* cinnabar-type mercuric selenide (P3_221, No. 154), at 300 K: r2SCAN+rVV10 median mean free path Λ of thermal energy carriers 10 nm, median group velocity of heat-carrying phonons 1.1 km s⁻¹, median τ of heat-carrying phonons 8.4 ps
* ordered Cd0.5Zn0.5Se (P3m1, No. 156), point defect Tm_Cd: hybrid DFT (HSE06) (remark: 4f levels left out) ε(+/0) − E_v 1.74 eV, E_c − ε(+/0) 0.02 eV
* β-silicon nitride (P6_3/m, No. 176), O_i-Ge_Si pair: DFT (r2SCAN) metastable ε(0/-) − E_v 1.73 eV
* hexagonal BN(0001) grown on SrMg2Sb2(0001): r2SCAN+rVV10 with HSE06 band edges valence band step from the substrate to the film -3.72 eV, conduction band step from the substrate to the film 0.51 eV
* K4Pa3SnO12 (Im-3m, No. 229): DFT (r2SCAN) magnetization M 0.1 μB/atom
* Sr5Al5Sn (P-6m2, No. 187): DFT (r2SCAN) magnetization M 0.0 μB/atom
* Y2ZnPtO6 (P2_1/c, No. 14): DFT (r2SCAN) principal EFG component V_zz at the Y site -8.68 ×10²¹ V/m², η_Q(Y) 0.48, principal EFG component V_zz at the Zn site -1.63 ×10²¹ V/m², η_Q(Zn) 0.83, magnitude of the Zn quadrupole coupling constant 4.81 MHz, highest pure quadrupole resonance frequency of zinc 1.31 MHz
* AlS (R3m): hybrid DFT (HSE06) calculated band-gap energy 2.4 eV